DFT results

PBEsol predicts that PtFe₂Ir in P4/mmm, #123 has a magnetic moment of 0.00 μB per formula unit. r2SCAN gives Co₂CaBaO₅ in P4/mmm, #123 (remark: another spin order may be lower) a total magnetic moment per formula unit of 6.70 μB. r2SCAN gives Fe₄Cu₃BiO₁₂ in Im3̄, #204 a net moment per formula unit of 14.0 μB. r2SCAN gives titanium arsenide (TiAs) in P6₃/mmc, #194 (remark: other calculations of this phase find no net moment) a total magnetic moment of 0.50 μB/formula unit.